Within DFT-HSE06, Pd6MnNiS8 in P2/m (+1% axial strain in the [100] direction) is found to have a maximum spin magnetic moment on a single atom of 4.318 Bohr magnetons.
Within WC, MnHfF6 in R-3 is found to have a maximum spin magnetic moment on a single atom of 4.458 Bohr magnetons.
AuCoCl3 in Cmc21 was studied in r2SCAN+D3(BJ), where its maximum spin magnetic moment on a single atom equals 2.544 Bohr magnetons.
FeGeF6 in R-3 was studied in r2SCAN+rVV10, where its maximum spin magnetic moment on a single atom equals 3.613 Bohr magnetons.
U4Te3O4 in I4/mmm (+4.5% axial strain in the [001] direction) was studied in optPBE-vdW, where its maximum spin magnetic moment on a single atom equals 2.488 Bohr magnetons.
KRuO3 in P21/c ((001) biaxial strain, ε = +1%) was studied in DFT-PBEsol (remark: doubtful: two programs disagree under PBEsol), where its maximum spin magnetic moment on a single atom equals 0.457 Bohr magnetons and its E_strain equals 2.469 meV/atom.
Cs3MnH5 in I4/mcm was studied in PBEsol+SOC, where its maximum spin magnetic moment on a single atom equals 4.126 Bohr magnetons and its magnitude of the largest atomic orbital magnetic moment equals 0.001 Bohr magnetons.
Within DFT-PBEsol, trirutile Ta2VO6 (+3% biaxial (001) strain at constant perpendicular cell length) (remark: not the ground state) is found to have a maximum spin magnetic moment on a single atom of 2.288 Bohr magnetons, an E_strain of 26.26 meV/atom and an average in-plane stress (σxx + σyy)/2 (tensile > 0) of 11.95 GPa.
CsUAuS3 in Cmcm was studied in DFT-HSE06, where its maximum spin magnetic moment on a single atom equals 2.023 Bohr magnetons.
TiAlTa2O8 in I-4 (using the YAlTa2O8 cell parameters) was studied in DFT-PBEsol, where its maximum spin magnetic moment on a single atom equals 0.642 Bohr magnetons.
Within DFT-r2SCAN, HfTi2VO8 in Cm is found to have a maximum spin magnetic moment on a single atom of 0.799 Bohr magnetons.
Within DFT-PBEsol, TiMnO4 in P21/c is found to have a maximum spin magnetic moment on a single atom of 2.263 Bohr magnetons.